Calculated properties

r2SCAN gives RhAgGeS4 [Imma] a formation enthalpy of -0.47 eV per atom.

SevenNet-0 (machine-learned potential) gives Zn2Si2P3Sb [C2] a formation enthalpy of -0.22 eV per atom.

PBEsol gives MgLa2Ca [P4mm] a formation enthalpy of -0.01 eV per atom.

r2SCAN gives IrIn2O6 [P42/mnm] a formation enthalpy of -1.28 eV per atom.

PBEsol predicts that Na2InYI6 [R3] has a formation enthalpy of -1.32 eV per atom.

r²SCAN+rVV10 predicts that CdCo2NbP3 [Pmm2] has a formation enthalpy of -0.33 eV per atom.

r2SCAN predicts that NbCoSi [Pnma] has a formation enthalpy of -0.71 eV per atom.

HSE06 predicts that La2Ga2Te3Se [Pm] has a formation enthalpy of -1.36 eV per atom.

HSE06 predicts that PdRu3Y4 [P4/mmm] has a formation enthalpy of -0.61 eV per atom.

r²SCAN+rVV10 predicts that RaSr2S3 [P-3m1] has a formation enthalpy of -2.40 eV per atom.

SevenNet-l3i5 (machine-learned potential) gives ZnAlY6Mg4 [P2/m] (m/n superlattice, m = 1, n = 1) a formation enthalpy of -0.21 eV per atom.

AM05 gives CdInScSe3 [Cmcm] a formation enthalpy of -0.87 eV per atom.

PET-OMat-S (machine-learned potential) predicts that NiRh4 [Immm] has a formation enthalpy of 0.02 eV per atom.

PET-OMAD-S (machine-learned potential) predicts that PbSn6Si3 [R3m] has a formation enthalpy of 0.20 eV per atom.

LDA predicts that Pb5S2Se2Te [R3m] (remark: doubtful: it includes the strain energy of another functional's geometry) has a formation enthalpy of -0.58 eV per atom.

optB88-vdW predicts that CeNi2Al3 [P6/mmm] has a formation enthalpy of -0.62 eV per atom.

r2SCAN gives Al2Ga2Rh2Mn [R-3m] a formation enthalpy of -0.70 eV per atom.

HSE06 gives Ti3Zr3Si2P [P-62m] a formation enthalpy of -1.06 eV per atom.

r2SCAN predicts that PbCa14Ge17O48 [P1] has a formation enthalpy of -2.40 eV per atom.

rMS-RPBEl predicts that Cd5SSe4 [C2/m] (remark: doubtful: it includes the strain energy of another functional's geometry) has a formation enthalpy of -0.40 eV per atom.

r2SCAN predicts that Ag8La2SrBa [Immm] has a formation enthalpy of -0.28 eV per atom.

r2SCAN predicts that SnGeSeTe [R-3m] (12% unlike-species pairs, R-3m ordering) has a formation enthalpy of -0.18 eV per atom.

r2SCAN gives Y3N2S [P63/mmc] a formation enthalpy of -2.06 eV per atom.

r2SCAN predicts that Al7Cu2Y3 [R-3m] has a formation enthalpy of -0.54 eV per atom.